Y2GaSb (Cmcm) by r²SCAN+rVV10 → Sb 5s orbital occupancy per atom 1.5, centre of gravity of the occupied Sb 5s states with respect to the Fermi energy -9.36 eV, Sb 5p orbital occupancy per atom 3.9, centre of gravity of the occupied Sb 5p states with respect to the Fermi energy -2.49 eV
InAlSb2 (P-4m2) by r²SCAN+rVV10 → Sb 5p orbital occupancy per atom 3.6, band center ε_5p − E_VBM of occupied Sb states -2.61 eV
ZrNiAs (P63/mmc) by DFT-r2SCAN → Zr 4d orbital occupancy per atom 3.2, centre of gravity of the occupied Zr 4d states with respect to the Fermi energy -2.62 eV, Ni 3d orbital occupancy per atom 8.8, centre of gravity of the occupied Ni 3d states with respect to the Fermi energy -2.35 eV, As 4s orbital occupancy per atom 1.5, centre of gravity of the occupied As 4s states with respect to the Fermi energy -12.44 eV
SnMn (#191) by DFT-r2SCAN → Mn 3d orbital occupancy per atom 5.7, centre of gravity of the occupied Mn 3d states with respect to the Fermi energy -2.74 eV, Sn 5s orbital occupancy per atom 1.5, centre of gravity of the occupied Sn 5s states with respect to the Fermi energy -7.70 eV, Sn 5p orbital occupancy per atom 2.9, centre of gravity of the occupied Sn 5p states with respect to the Fermi energy -3.13 eV
AuPd4V (#47) by DFT-r2SCAN → V 3d orbital occupancy per atom 3.7, centre of gravity of the occupied V 3d states with respect to the Fermi energy -1.92 eV, Pd 4d orbital occupancy per atom 9.3, centre of gravity of the occupied Pd 4d states with respect to the Fermi energy -2.83 eV, Au 5d orbital occupancy per atom 9.7, centre of gravity of the occupied Au 5d states with respect to the Fermi energy -4.26 eV
Sc3Sb2O2 (C2/m) by DFT-r2SCAN → O 2p orbital occupancy per atom 4.9, centre of gravity of the occupied O 2p states with respect to the Fermi energy -5.64 eV
BiK4H (#63) by r²SCAN+rVV10 → K 3p orbital occupancy per atom 6.0, band center ε_3p − E_VBM of occupied K states -15.01 eV, Bi 6s orbital occupancy per atom 1.8, band center ε_6s − E_VBM of occupied Bi states -9.06 eV, Bi 6p orbital occupancy per atom 4.7, band center ε_6p − E_VBM of occupied Bi states -0.48 eV
Nb5LaBa2O15 (#127) by DFT-r2SCAN → Ba 5p orbital occupancy per atom 5.9, centre of gravity of the occupied Ba 5p states with respect to the Fermi energy -14.11 eV, La 5d orbital occupancy per atom 1.1, centre of gravity of the occupied La 5d states with respect to the Fermi energy -6.00 eV, La 4f orbital occupancy per atom 0.2, centre of gravity of the occupied La 4f states with respect to the Fermi energy -4.56 eV
C5H5NS (#14) by r²SCAN+rVV10 → S 3p orbital occupancy per atom 4.4, band center ε_3p − E_VBM of occupied S states -1.30 eV
Pd3Ca2Sb (#166) by DFT-r2SCAN → Pd 4d orbital occupancy per atom 9.5, centre of gravity of the occupied Pd 4d states with respect to the Fermi energy -3.20 eV, Sb 5s orbital occupancy per atom 1.6, centre of gravity of the occupied Sb 5s states with respect to the Fermi energy -10.31 eV, Sb 5p orbital occupancy per atom 3.9, centre of gravity of the occupied Sb 5p states with respect to the Fermi energy -3.99 eV
Sn2Ti5P2 (#64) by DFT-r2SCAN → P 3p orbital occupancy per atom 3.7, centre of gravity of the occupied P 3p states with respect to the Fermi energy -4.58 eV
ScZr2Zn (Cm) by DFT-r2SCAN → Sc 3d orbital occupancy per atom 1.9, centre of gravity of the occupied Sc 3d states with respect to the Fermi energy -1.25 eV, Zr 4d orbital occupancy per atom 3.3, centre of gravity of the occupied Zr 4d states with respect to the Fermi energy -1.33 eV, Zn 3d orbital occupancy per atom 9.9, centre of gravity of the occupied Zn 3d states with respect to the Fermi energy -7.22 eV
PdMnTe4 (#12) by r²SCAN+rVV10 → Mn 3d orbital occupancy per atom 5.5, centre of gravity of the occupied Mn 3d states with respect to the Fermi energy -3.41 eV, Pd 4d orbital occupancy per atom 9.1, centre of gravity of the occupied Pd 4d states with respect to the Fermi energy -3.86 eV, Te 5s orbital occupancy per atom 1.9, centre of gravity of the occupied Te 5s states with respect to the Fermi energy -11.57 eV
CuAs2F12 (#2) by r²SCAN+U+rVV10 → F 2p orbital occupancy per atom 5.5, band center ε_2p − E_VBM of occupied F states -2.35 eV
Fe2W (#227) by DFT-r2SCAN → W 5d orbital occupancy per atom 5.1, centre of gravity of the occupied W 5d states with respect to the Fermi energy -2.73 eV, Fe 3d orbital occupancy per atom 6.7, centre of gravity of the occupied Fe 3d states with respect to the Fermi energy -2.87 eV
Bi2MnF8 (C2/m) by r²SCAN+U → F 2p orbital occupancy per atom 5.7, band center ε_2p − E_VBM of occupied F states -3.32 eV
V3TiGe2C2 (#156) by DFT-r2SCAN → Ti 3d orbital occupancy per atom 2.9, centre of gravity of the occupied Ti 3d states with respect to the Fermi energy -2.86 eV, V 3d orbital occupancy per atom 3.9, centre of gravity of the occupied V 3d states with respect to the Fermi energy -2.75 eV, Ge 4s orbital occupancy per atom 1.5, centre of gravity of the occupied Ge 4s states with respect to the Fermi energy -9.07 eV
AgMgAs (#62) by DFT-r2SCAN → Ag 4d orbital occupancy per atom 9.9, centre of gravity of the occupied Ag 4d states with respect to the Fermi energy -5.43 eV, As 4s orbital occupancy per atom 1.8, centre of gravity of the occupied As 4s states with respect to the Fermi energy -11.48 eV, As 4p orbital occupancy per atom 4.7, centre of gravity of the occupied As 4p states with respect to the Fermi energy -3.39 eV
ScCoIrGa (F-43m) by DFT-r2SCAN → Ga 4s orbital occupancy per atom 1.2, centre of gravity of the occupied Ga 4s states with respect to the Fermi energy -7.31 eV, Ga 4p orbital occupancy per atom 2.5, centre of gravity of the occupied Ga 4p states with respect to the Fermi energy -3.48 eV
GaInCu2Te4 (#82) by r²SCAN+rVV10 → Cu 3d orbital occupancy per atom 9.8, band center ε_3d − E_VBM of occupied Cu states -2.35 eV, In 5s orbital occupancy per atom 1.2, band center ε_5s − E_VBM of occupied In states -6.50 eV, In 5p orbital occupancy per atom 1.7, Ga 4s orbital occupancy per atom 1.2
Ga3Ru4Ta (#139) by DFT-r2SCAN → Ta 5d orbital occupancy per atom 3.6, centre of gravity of the occupied Ta 5d states with respect to the Fermi energy -3.20 eV, Ru 4d orbital occupancy per atom 7.4, centre of gravity of the occupied Ru 4d states with respect to the Fermi energy -2.30 eV, Ga 4s orbital occupancy per atom 1.0, centre of gravity of the occupied Ga 4s states with respect to the Fermi energy -7.50 eV
Al2CS (#122) by DFT-r2SCAN → Al 3p orbital occupancy per atom 1.5, C 2p orbital occupancy per atom 3.9, band center ε_2p − E_VBM of occupied C states -1.67 eV, S 3p orbital occupancy per atom 4.7, band center ε_3p − E_VBM of occupied S states -3.45 eV
CoY6Te5 (#12) by r²SCAN+rVV10 → Te 5p orbital occupancy per atom 4.6, centre of gravity of the occupied Te 5p states with respect to the Fermi energy -3.91 eV
Hf2BSe (#166) by DFT-r2SCAN → Hf 5d orbital occupancy per atom 2.9, centre of gravity of the occupied Hf 5d states with respect to the Fermi energy -3.25 eV, B 2p orbital occupancy per atom 2.7, centre of gravity of the occupied B 2p states with respect to the Fermi energy -2.35 eV, Se 4p orbital occupancy per atom 4.6, centre of gravity of the occupied Se 4p states with respect to the Fermi energy -4.76 eV